Simulation summary

formula & symmetry & case & method & remark & result \\
\hline
rhombohedral Ni$_8$ScY$_3$ & R3m & - & r²SCAN & - & ΔE$_f$ -0.39 eV/atom \\
orthorhombic CaV$_2$O$_{10}$P$_2$ & Fdd2 & - & r²SCAN+U and HSE06 & - & ε$_{inf}$ 3.54; ionic part of the relative permittivity 8.67; refractive index (RI) 1.88; Δn 0.123; sub-bandgap reflectance 0.093; optical polarizability 18.2 Å³ per formula unit \\
CsSn2Cl5 & I4/mcm & - & r²SCAN+rVV10 and r²SCAN & - & average electronic dielectric constant 3.80 \\
CaS(100)/tetragonal GeO$_2$(100) junction & - & - & r²SCAN+rVV10 & - & work of separation 0.33 J/m²; shortest interfacial contact distance 2.73 Å; interface dipole Δ -0.69 eV \\
tetragonal Fe$_2$LaB$_2$ & I4/mmm & - & r²SCAN & - & EFG tensor eigenvalue V$_{zz}$ for La -22.4 ×10²¹ V/m²; EFG asymmetry parameter η at the La site 0.00; abs(C$_Q$) for La 112 MHz; highest-frequency La NQR line 24.0 MHz; EFG tensor eigenvalue V$_{zz}$ for Fe 3.56 ×10²¹ V/m²; EFG asymmetry parameter η at the Fe site 0.00 \\
monoclinic Cu$_3$Pd$_7$ & C2/m & - & r²SCAN & - & CIELAB lightness L* 85; CIELAB a* (+ red, − green) 1; b* value 4; CIELAB chroma 4 \\
TaO2 & Pbca & - & r²SCAN+SOC & The undoped crystal's own electrons and holes change the coefficient by 10 μV/K or more up to 10²¹ per cm³ at 300 K, up to 10²¹ at 600 K and up to 10²¹ at 900 K, and the second set's often at heavier doping and lower temperature too. Those values, of which some even have their sign reversed, hang on the overlap, and on giving electrons and holes the same relaxation time. r2SCAN can close a real gap & c-axis Seebeck coefficient α$_c$ (undoped, T = 300 K) -92 μV/K; c-axis Seebeck coefficient α$_c$ (undoped, T = 600 K) -108 μV/K; c-axis Seebeck coefficient α$_c$ (undoped, T = 900 K) -111 μV/K \\
tetragonal Bi$_2$HoO$_4$Br & P4/mmm & temp. 300 K & r²SCAN & - & upper cut-off frequency enclosing 50% of the integrated spectral thermal conductivity κ(ω) 58 cm^-1; upper cut-off frequency enclosing 90% of the integrated spectral thermal conductivity κ(ω) 289 cm^-1 \\
monoclinic BiY$_5$Se$_4$ & C2/m & - & r²SCAN+rVV10 & - & PDOS(E$_F$) of yttrium 4d orbitals per eV per atom of Y 0.80; PDOS(E$_F$) of bismuth 6s orbitals per eV per atom of Bi 0.007; PDOS(E$_F$) of bismuth 6p orbitals per eV per atom of Bi 0.14; PDOS(E$_F$) of selenium 4p orbitals per eV per atom of Se 0.072 \\
trigonal Ru$_3$ZrSc$_2$ & P$\bar{3}$m1 & - & r²SCAN & - & optical reflectivity R at 450 nm 43 %; optical reflectivity R at 550 nm 48 %; optical reflectivity R at 633 nm 46 %; optical reflectivity R at 650 nm 45 % \\
monoclinic ThRb$_2$Br$_4$Cl$_2$ & C2/m & - & r²SCAN+rVV10 & - & energy above the ground-state hull 34 meV per atom; E$_{coh}$ 4.01 eV/atom; crystal density 4.18 g/cm3; E$_{form}$ (SOC) -2.171 eV/atom \\
monoclinic SrSi$_7$N$_{10}$ & Pc & - & r²SCAN & - & E(VB) − E(VB−1) 0.00 eV \\
orthorhombic GaZn$_5$Sr$_2$ & Cmcm & - & r²SCAN & - & unscreened plasma frequency 3.40 eV; rms electron group velocity at E$_F$ 4.15 ×10⁵ m/s; ρ$_{0λ}$ product 19.2 ×10⁻¹⁶ Ω m²; smallest principal plasma frequency 2.66 eV; largest principal plasma frequency 3.97 eV; best-axis ρλ 14.1 ×10⁻¹⁶ Ω m² \\
CsSm2CuSe4 & Cmcm & - & r²SCAN+rVV10 and r²SCAN & - & electron polaron coupling constant α 1.65; electron polaron binding energy E$_p$ 38 meV; effective mass of the electron polaron 0.84 m0; Fröhlich α (holes) 1.70; E$_b$ (hole polaron) 39 meV; polaron-renormalised hole mass 0.99 m0 \\
trigonal Ba$_3$Ge$_6$O$_9$N$_4$ & P3 & - & r²SCAN & signs depend on the cell's orientation & electronic term of the EO tensor element r$_{51}$ 0.07 pm/V; electronic term of the EO tensor element r$_{41}$ 0.00 pm/V; electronic term of the EO tensor element r$_{33}$ 0.17 pm/V; electronic term of the EO tensor element r$_{22}$ 0.17 pm/V; electronic term of the EO tensor element r$_{13}$ 0.07 pm/V; electronic term of the EO tensor element r$_{11}$ -0.20 pm/V \\
LuV0.75P0.25O4 & I41/amd, #141 & chemically disordered alloy & r²SCAN & - & ΔE$_f$ -3.25 eV/atom \\